- ScMgCuAu in F-43m, cubic: DFT-r2SCAN unscreened Drude plasma energy 5.93 eV, position of the lowest plasmon resonance 11.36 eV, Q_LSP (−ε′/ε″) at 633 nm 1.1, solar energy absorption of an opaque layer 31 %, luminous transmittance T_lum for a 10 nm thin film 48 %, average interband ε₂ between 800 and 2500 nm 35
- AuGaSe2 in I-42d, on the lattice of AgGaSe2: DFT-r2SCAN min. optical phonon freq. at Γ (imag. as negative) -27.73 1/cm
- cadmium metaarsenate in P-31m, trigonal, at T = 600 K: DFT-r2SCAN lattice thermal conductivity along the a axis 7.2 W/mK, lattice thermal conductivity along the b axis 7.2 W/mK, κL,c 3.1 W/mK
- hexagonal La2O3 in P-3m1, Ge on La's site next to interstitial H: PBE0 (remark: the host may rearrange around Ge_La–H_i(0)) transition level ε(2+/0) measured from the VBM 3.59 eV